Calculated properties

* AgF5Na (C2/c, #15): r2SCAN meta-GGA electric field gradient V_zz at Na 0.95 ×10²¹ V/m², η of the EFG at Na 0.18, size of the Na NMR quadrupolar coupling C_Q 2.39 MHz, highest-frequency Na NQR line 1.20 MHz, electric field gradient V_zz at Ag -8.68 ×10²¹ V/m², η of the EFG at Ag 0.09
* HfSc2Zn6 (P6/mmm, #191): r2SCAN meta-GGA electric field gradient V_zz at Sc -2.54 ×10²¹ V/m², η of the EFG at Sc 0.00, size of the Sc NMR quadrupolar coupling C_Q 13.5 MHz, highest-frequency Sc NQR line 2.90 MHz, electric field gradient V_zz at Hf -24.4 ×10²¹ V/m², η of the EFG at Hf 0.00
* Ca2PbO4 (Pbam): r2SCAN meta-GGA electric field gradient V_zz at Ca -2.49 ×10²¹ V/m², η of the EFG at Ca 0.68, size of the Ca NMR quadrupolar coupling C_Q 2.46 MHz, highest-frequency Ca NQR line 0.501 MHz, electric field gradient V_zz at Pb -24.7 ×10²¹ V/m², η of the EFG at Pb 0.77
* ordered In0.5Ga0.5F2 (C2/c, #15): r2SCAN meta-GGA electric field gradient V_zz at In -4.71 ×10²¹ V/m², η of the EFG at In 0.27, size of the In NMR quadrupolar coupling C_Q 87.9 MHz, highest-frequency In NQR line 14.6 MHz, electric field gradient V_zz at Ga -6.34 ×10²¹ V/m², η of the EFG at Ga 0.04
* BiMo2O7(O3) (P21/m): r2SCAN+rVV10 electric field gradient V_zz at Bi -22.3 ×10²¹ V/m², η of the EFG at Bi 0.36, size of the Bi NMR quadrupolar coupling C_Q 228 MHz, highest-frequency Bi NQR line 37.6 MHz, electric field gradient V_zz at Mo -10.1 ×10²¹ V/m², η of the EFG at Mo 0.95
* Mn23B3C3 (R3m): r2SCAN meta-GGA electric field gradient V_zz at B 0.55 ×10²¹ V/m², η of the EFG at B 0.18, size of the B NMR quadrupolar coupling C_Q 0.540 MHz, highest-frequency B NQR line 0.271 MHz, electric field gradient V_zz at C 0.70 ×10²¹ V/m², η of the EFG at C 0.24
* TaFePd6 (P4/mmm): r2SCAN meta-GGA electric field gradient V_zz at Ta -4.00 ×10²¹ V/m², η of the EFG at Ta 0.00, size of the Ta NMR quadrupolar coupling C_Q 307 MHz, highest-frequency Ta NQR line 65.7 MHz, electric field gradient V_zz at Fe -1.18 ×10²¹ V/m², η of the EFG at Fe 0.00
* B4Mo2V (Immm, #71): r2SCAN meta-GGA electric field gradient V_zz at V 1.61 ×10²¹ V/m², η of the EFG at V 0.68, size of the V NMR quadrupolar coupling C_Q 2.03 MHz, highest-frequency V NQR line 0.413 MHz, electric field gradient V_zz at Mo -2.97 ×10²¹ V/m², η of the EFG at Mo 0.04
* BaRhSn (P2_13, #198): r2SCAN meta-GGA electric field gradient V_zz at Sn 20.2 ×10²¹ V/m², η of the EFG at Sn 0.00
* niobium diantimonide (I4/mcm, #140): r2SCAN meta-GGA electric field gradient V_zz at Nb -4.94 ×10²¹ V/m², η of the EFG at Nb 0.00, size of the Nb NMR quadrupolar coupling C_Q 38.2 MHz, highest-frequency Nb NQR line 6.37 MHz, electric field gradient V_zz at Sb -12.6 ×10²¹ V/m², η of the EFG at Sb 0.87
* CuP (Cmcm, #63): r2SCAN meta-GGA electric field gradient V_zz at Cu -3.75 ×10²¹ V/m², η of the EFG at Cu 0.93, size of the Cu NMR quadrupolar coupling C_Q 19.9 MHz, highest-frequency Cu NQR line 11.3 MHz, electric field gradient V_zz at P -8.35 ×10²¹ V/m², η of the EFG at P 0.09
* Nb4RuTi4 (Fmmm, #69): r2SCAN meta-GGA electric field gradient V_zz at Nb -4.53 ×10²¹ V/m², η of the EFG at Nb 0.88, size of the Nb NMR quadrupolar coupling C_Q 35.1 MHz, highest-frequency Nb NQR line 5.46 MHz, electric field gradient V_zz at Ru 2.62 ×10²¹ V/m², η of the EFG at Ru 0.55